Computed values

When Ga$_{2}$BAsS$_{2}$ [P3m1] (carriers: holes, per-atom: 0.1) is calculated with DFT (r2SCAN), the superconducting temperature with 0.1 holes per atom in r2SCAN is 0.0 K, the superconducting temperature by anisotropic theory with 0.1 holes per atom in r2SCAN is 0.0 K, the electron-phonon coupling λ with 0.1 holes per atom in r2SCAN is 0.19 and the logarithmic mean energy of the phonons that couple with 0.1 holes per atom in r2SCAN is 30.6 meV.
When LiSm$_{3}$SnS$_{7}$ [P6$_{3}$] (carriers: holes, per-atom: 0.1) is calculated with DFT (r2SCAN), the superconducting temperature with 0.1 holes per atom in r2SCAN is 1.2 K, the superconducting temperature by anisotropic theory with 0.1 holes per atom in r2SCAN is 1.2 K, the electron-phonon coupling λ with 0.1 holes per atom in r2SCAN is 0.47 and the logarithmic mean energy of the phonons that couple with 0.1 holes per atom in r2SCAN is 12.9 meV.